Simulation summary

| crystal | symmetry | functional | remark | magnetic moment per formula unit [μB] |
|---|---|---|---|---|
| trigonal V₃ICl₇ | P3m1 | r²SCAN+U+rVV10 | - | 0.00 |
| orthorhombic Ca₂Cu₂ZnSi₃ | Amm2 | r²SCAN | - | 0.00 |
| FeCo3Al2 | P4/mmm | r²SCAN | - | 5.24 |
| tetragonal MnCoAl | P4/nmm | GGA-PBEsol | another spin order may be lower | 1.53 |